ScHfNiRh (F$\bar{4}$3m)
functional: DFT (r2SCAN)
elastic constant C$_{11}$: 209 GPa
elastic constant C$_{12}$: 127 GPa
elastic constant C$_{44}$: 54.7 GPa

LiNbO2 (P63/mmc), holes
functional: PBEsol on HSE06 bands
m*$_{cond}$ ∥ a at T = 300 K: 0.52 m0
conductivity effective mass along the c axis at 300 K: 1.9 m0

Hf$_3$NbMo$_2$N$_6$ (R3), Ta incorporated on the Nb sublattice, 1 of 4 replaced
functional: v2-sregTM
D(E) averaged from about 0.4 eV below to about 0.4 eV above E$_F$: 0.278 states/eV per atom

Cs$_2$RbYCl$_6$ (Pmmn)
functional: r2SCAN+rVV10
zz component of the Cs electric-field-gradient tensor in its principal axis system: 3.30 ×10²¹ V/m²
EFG asymmetry (Cs): 0.80
magnitude of C$_Q$(Cs): 0.274 MHz
highest-frequency Cs NQR line: 0.055 MHz
zz component of the Rb electric-field-gradient tensor in its principal axis system: -2.81 ×10²¹ V/m²
EFG asymmetry (Rb): 0.89

NbNi$_4$Al (C2/m)
functional: DFT (r2SCAN)
zz component of the Nb electric-field-gradient tensor in its principal axis system: 1.49 ×10²¹ V/m²
EFG asymmetry (Nb): 0.67
magnitude of C$_Q$(Nb): 11.5 MHz
highest-frequency Nb NQR line: 1.84 MHz
zz component of the Al electric-field-gradient tensor in its principal axis system: -0.52 ×10²¹ V/m²
EFG asymmetry (Al): 0.61

NbV3Se2S6 (Pmm2)
functional: r2SCAN+SOC
magneto-crystalline anisotropy energy density K$_{MCA}$: 0.013 MJ/m³
E$_{MCA}$: 0.0061 meV per magnetic atom

Ag2SnGeBr6 (R3)
functional: PBEsol+D3(BJ)
remark: doubtful: it includes the strain energy of another functional's geometry
ΔE$_f$: -0.64 eV/atom

GeW$_6$O$_{18}$ (Amm2)
functional: r2SCAN+U
computed E$_g$: 0.00 eV

InGaZnO4 (P2/m), N on O's site next to a vacancy of O, an ordered alloy
functional: hybrid DFT (HSE06)
remark: the host may rearrange around N_O–v_O(+7); N_O–v_O(+7) may not be converged
net spin moment at charge +7: 0 μ_B

TbMgInCl6 (P-31c)
functional: r2SCAN+rVV10
remark: 4f levels left out
energy above hull (E$_{hull}$): 42 meV per atom
ρ$_{calc}$: 3.24 g cm⁻³

NaFe$_2$Al$_2$H$_{12}$ (P$\bar{4}$m2)
functional: DFT (r2SCAN)
ΔE$_f$: 0.10 eV/atom

thortveitite-type Ca$_2$As$_2$O$_7$
functional: hybrid DFT (HSE06)
computed E$_g$^dir: 5.702 eV

YFeBC (P4/nmm)
functional: DFT (r2SCAN)
Y 4d PDOS at E$_F$ (states/eV/Y atom): 0.25
Fe 3d PDOS at E$_F$ (states/eV/Fe atom): 0.92
B 2p PDOS at E$_F$ (states/eV/B atom): 0.17
C 2p PDOS at E$_F$ (states/eV/C atom): 0.27

ScB$_4$ (P4/mbm)
functional: DFT (r2SCAN)
√⟨u_c²⟩ of Sc at 298 K: 0.095 Å
u$_{rms}$,⊥c(Sc, 298 K): 0.080 Å
√⟨u_c²⟩ of B at 298 K: 0.072 Å
u$_{rms}$,⊥c(B, 298 K): 0.063 Å

ScAgZn$_6$ (Amm2)
functional: DFT (r2SCAN)
ΔE$_f$: -0.12 eV/atom

NaTaO$_3$/BaTiO$_3$ heterojunction on NaTaO$_3$(001)
functional: a dielectric-dependent hybrid+SOC
valence band offset of NaTaO$_3$ with respect to BaTiO$_3$: -0.729 eV
computed E$_g$(NaTaO$_3$): 4.481 eV
computed E$_g$(BaTiO$_3$): 3.199 eV